DFT results

tetragonal BiAl2Se4 (#126), positive charge carriers (holes)
functional: HSE06 + spin-orbit coupling
Seebeck coefficient at 300 K (doping 1e+18 per cm³): 708 μV/K
Seebeck coefficient at 300 K (doping 1e+19 per cm³): 509 μV/K
Seebeck coefficient at 300 K (doping 1e+20 per cm³): 312 μV/K
Seebeck coefficient at 300 K (doping 1e+21 per cm³): 121 μV/K

CeB4 (P4/mbm)
functional: HSE06+D3
net magnetic moment: 0.19 μB per atom